Compound & Symmetry & Functional & Mean interband ε2 from 800 to 2500 nm \\
\hline
SrPdCuAl5 & Imm2 & r²SCAN & 28 \\